* tetragonal BaO2 in I4/mmm, (001) surface, ending in O over Ba, from the bulk band edges: DFT (r2SCAN) surface ionisation energy 4.58 eV
* C14H16F3NO2 in P-1: r²SCAN + SOC valence-band spin splitting 0.00 meV, k-linear spin-splitting coefficient of the valence band 0.00 eV Å, CB spin splitting 0.00 meV, conduction band spin splitting parameter αc 0.00 eV Å